{"compound": "C49-TiSi2", "method": "DFT (r2SCAN)", "transition temperature T_c calculated with μ* set to 0.10 [K]": 0.00, "transition temperature T_c calculated with μ* set to 0.16 [K]": 0.00}
{"compound": "MgZrBi", "space_group": "P4/nmm", "method": "DFT (r2SCAN)", "transition temperature T_c calculated with μ* set to 0.10 [K]": 0.00, "transition temperature T_c calculated with μ* set to 0.16 [K]": 0.00}
{"compound": "AlB2", "space_group": "P6/mmm", "method": "DFT (r2SCAN)", "transition temperature T_c calculated with μ* set to 0.10 [K]": 5.0, "transition temperature T_c calculated with μ* set to 0.16 [K]": 1.3}
{"compound": "D019 ZrNi3", "method": "DFT (r2SCAN)", "transition temperature T_c calculated with μ* set to 0.10 [K]": 0.00, "transition temperature T_c calculated with μ* set to 0.16 [K]": 0.00}
{"compound": "NbMo7", "space_group": "P4/mmm", "method": "DFT (r2SCAN)", "transition temperature T_c calculated with μ* set to 0.10 [K]": 0.00, "transition temperature T_c calculated with μ* set to 0.16 [K]": 0.00}
{"compound": "BaPdIn6", "space_group": "P4/mmm", "method": "DFT (r2SCAN)", "transition temperature T_c calculated with μ* set to 0.10 [K]": 0.26, "transition temperature T_c calculated with μ* set to 0.16 [K]": 0.00}
{"compound": "WSi", "space_group": "P4/nmm", "method": "DFT (r2SCAN)", "transition temperature T_c calculated with μ* set to 0.10 [K]": 0.00, "transition temperature T_c calculated with μ* set to 0.16 [K]": 0.00}
{"compound": "Y4PdAl", "space_group": "F-43m", "method": "DFT (r2SCAN)", "transition temperature T_c calculated with μ* set to 0.10 [K]": 1.7, "transition temperature T_c calculated with μ* set to 0.16 [K]": 0.55}